{"compound": "Be", "space_group": "P63/mmc, #194", "method": "GGA-PBEsol", "density of states within about 0.2 eV of the Fermi energy [states/eV per atom]": 0.059, "orientationally averaged unscreened plasma frequency [eV]": 5.679, "Drude plasma frequency for light polarized in the basal plane [eV]": 6.086, "Drude plasma frequency for light polarized along c [eV]": 4.762, "orientation-averaged ρλ product [10⁻¹⁶ Ω m²]": 19.31, "ab-plane ρ × λ [10⁻¹⁶ Ω m²]": 17.19}